Within r²SCAN, La2Ga4O9 (Pbam) is found to have a V/N of 13.2 Å3/atom. Zn$_6$Se$_2$Te$_3$S (C2, no. 5) was studied in rev-vdW-DF2, where its V/N equals 21.8 Å3/atom. Within r²SCAN, SiSe (P2$_1$/c, no. 14) is found to have a V/N of 25.7 Å3/atom. Within r²SCAN, MgRh$_3$B (Imm2, no. 44) is found to have a V/N of 13.2 Å3/atom. Sr$_2$Rh$_4$Sn$_3$Bi (P$\bar{4}$m2, no. 115) was studied in r²SCAN, where its V/N equals 22.7 Å3/atom. Within PET-OMat-S (machine-learned potential), ZrWV2C4 (C2/m) is found to have a V/N of 10.4 Å3/atom. Within r2SCAN+rVV10, La$_2$Ge$_2$Bi (P4/mbm, no. 127) is found to have a V/N of 27.1 Å3/atom. Within HSE06, Ti4Ga3Si5 (Cm) is found to have a V/N of 14.7 Å3/atom. BaSrGa2Ge2 (P-3m1) was studied in r²SCAN, where its V/N equals 26.4 Å3/atom. Within r²SCAN, Mg$_4$Pd$_2$InGa (P$\bar{6}$m2, no. 187) is found to have a V/N of 18.9 Å3/atom. Cu2NbO4F (Pnnm) was studied in r²SCAN, where its V/N equals 12.5 Å3/atom. Within r²SCAN, Ca$_5$Al$_2$Si$_3$O$_{14}$ (C2/c, no. 15) is found to have a V/N of 10.4 Å3/atom. Within r²SCAN, Pd$_2$InF$_7$ (P$\bar{1}$, no. 2) is found to have a V/N of 14.1 Å3/atom. Within r²SCAN, BaAl$_2$H$_8$ (R$\bar{3}$m, no. 166) is found to have a V/N of 13.2 Å3/atom. PdPtGe (P6$_3$mc, no. 186) was studied in AM05, where its V/N equals 15.6 Å3/atom. Bi$_4$Sb$_2$S$_9$ (Cm, no. 8) was studied in rev-vdW-DF2, where its V/N equals 25.5 Å3/atom.